Computed values

* RhCo (P3m1): PBEsol (remark: another spin order may be lower) net magnetic moment 1.70 μB per formula unit
* Mo2TiScC4 (Pnnm, #58): r2SCAN total spin moment 0.00 μB per formula unit
* GaInTe2 (P63mc, #186): r2SCAN total spin moment per formula unit 0.00 μB
* cadmium phosphorus triselenide (Cd2P2Se6) (R-3, #148): vdW-DF3-opt2 total moment μ_tot 0.00 μB per formula unit
* Sn3AgCo3 (Cm, #8): AM05 (remark: another spin order may be lower) net moment m per formula unit 1.15 μB
* magnesium chloride fluoride (MgClF) (Pnma, #62): PBE net moment 0.00 μB/formula unit
* NiNbVO6 (P1): HSE06 (remark: another spin order may be lower) magnetic moment 2.00 μB per formula unit
* Rh6Na11KF36 (P321, #150): r2SCAN (remark: the magnetic order is undecided) magnetic moment per formula unit 0.00 μB
* CrHfP (Pnma, #62): PBEsol (remark: other calculations of this phase find no net moment) total spin moment per formula unit 0.9 μB
* Lu2RbF7 (P4/mbm, #127): PBE total moment μ_tot 0.00 μB per formula unit
* HfB2O5 (P-1, #2): r2SCAN magnetic moment per formula unit 0.00 μB
* Np3ThO4Se4 (I4mm, #107): HSE06 (remark: another spin order may be lower) magnetic moment 9.0 μB/formula unit
* BiY3S6 (Pm, #6): r²SCAN+D4 magnetic moment 0.00 μB per formula unit
* K2NaBF6 (I-42m, #121): r2SCAN total spin moment per formula unit 0.00 μB
* Al8Cu4Np (I4/mmm, #139): PBEsol+SOC (remark: doubtful) magnetic moment 0.01 μB per formula unit
* BaCo3O6 (P63/m): r2SCAN (remark: the magnetic order is undecided) total moment μ_tot 0.00 μB per formula unit
* K4LiTlO4 (I222): r2SCAN net magnetic moment 0.00 μB per formula unit
* BiSrNa (F-43m, #216): r²SCAN+rVV10 total magnetic moment 0.00 μB per formula unit
* GaFeMnTi (F-43m, #216): r2SCAN net moment per formula unit 4.26 μB
* V2MnPbK2O8 (P-3m1, #164): PBEsol+SOC (remark: another spin order may be lower) magnetic moment per formula unit 5.00 μB
* Ni2TbP2 (I4/mmm, #139): PBEsol (remark: other calculations of this phase find no net moment) magnetic moment per formula unit 5.88 μB
* GdDyV2O8 (I-4m2): PBE0 (remark: another spin order may be lower) total spin moment 12.0 μB per formula unit
* Fe2LiRbO4 (P21, #4): r2SCAN total magnetic moment 0.00 μB per formula unit
* Bi3O2S3 (I4/mmm, #139): r²SCAN+rVV10 magnetic moment per formula unit 0.00 μB